| crystal | symmetry | theory | remark | result |
|---|---|---|---|---|
| C20H13Br2P | P-1 | r2SCAN+D3(BJ) | doubtful: the cell isn't fully relaxed | conventional cell volume (Z = 2) 828.0 Å³ |
| O32Sb2Sn23Sr7 | P1, no. 1 | HSEsol | - | conventional cell volume (64 atoms) 1140 Å³ |
| Ba3Ca2As3 (barium calcium arsenide) | P63/mcm, no. 193 | r2SCAN+rVV10 | - | conventional cell volume 514.2 Å³; number of formula units Z 2 |
| Ga4Sb3P | P-43m | PET-MAD-S 1.6 (machine-learned potential) | - | conventional cell volume 212.3 Å³; number of atoms in the cell 8 |
| LiO2Sb | P21/m, no. 11 | rev-vdW-DF2 | - | conventional cell volume 115.7 Å³; number of formula units Z 2 |
| Tb3CuSnSe7 | P63 | r2SCAN+rVV10 | - | conventional cell volume (24 atoms) 575.5 Å³; volume per atom 23.98 Å³ |
| CuPt-ordered AsGa2P | - | PBEsol | - | conventional cell volume (hexagonal axes) 256.1 Å³; number of formula units Z 3 |
| La4CoIr3Ge4 | I-42m | PET-OMat-S (machine-learned potential) | - | conventional cell volume 529.1 Å³; number of atoms in the cell 24 |
| intermetallic Sr2Sn2Bi | Cmmm, no. 65 | BLYP | - | conventional cell volume 366.3 Å³; number of atoms in the cell 10 |
| Al | I41/amd | PET-OMAD-S (machine-learned potential) | - | conventional cell volume (4 atoms) 75.05 Å³; volume per atom 18.76 Å³ |
| intermetallic La14Co3Au6 | P3m1, no. 156 | r2SCAN | - | conventional cell volume 678.5 Å³; number of formula units Z 1 |
| CsAgO (cesium silver oxide) | Cmcm, no. 63 | PBEsol | - | conventional cell volume 349.9 Å³; number of atoms in the cell 12 |